Calculated properties

According to PBEsol, Ir6SiGe (space group I-42m) has a unit cell volume of 221.7 Å³, a number of atoms in the cell of 16 and a volume per atom of 13.86 Å³. At the r2SCAN+D3(BJ)-ATM level, AlB2-type Zn2Sc shows a volume of the conventional unit cell of 50.56 Å³ and a number of atoms in the cell of 3. According to SG4, BaCuZn3 (space group Pm-3m) has a unit cell volume of 106.4 Å³, a number of atoms in the cell of 5 and a volume per atom of 21.27 Å³. At the r2SCAN level, Na2Li (space group I4/mcm) shows a unit cell volume (12 atoms) of 394.8 Å³. At the r2SCAN level, Al5Ni2Zr (space group I4/mmm) shows a cell volume V (Z = 2) of 230.9 Å³. At the PET-OMAD-S (machine-learned potential) level, AuRb3Cl2 (space group Immm) shows a conventional cell volume of 442.9 Å³, a number of formula units Z of 2 and a volume per atom of 36.91 Å³. According to MACE-MPA-0 (machine-learned potential), Au3Pd (space group P63/mmc) has a volume of the conventional unit cell (Z = 2) of 139.2 Å³. According to r2SCAN, Ga2S2Se (space group I41md) has a cell volume of 499.2 Å³ and a number of atoms in the cell of 20. At the r2SCAN level, NiHf2S4 (space group Cm) shows a volume of the unit cell (Z = 2) of 265.6 Å³. According to vdW-DF3-opt2, ZrS3 (space group P21/m) has a unit-cell volume (Z = 2) of 164.6 Å³ and a volume per atom of 20.57 Å³. At the HSE12s level, Cd2Au2YMg (space group P-3m1) shows a unit cell volume of 129.0 Å³ and a number of formula units Z of 1. At the r2SCAN+rVV10 level, ZnOs2Ti6 (space group Fmmm) shows a cell volume V of 551.9 Å³ and a number of formula units Z of 4.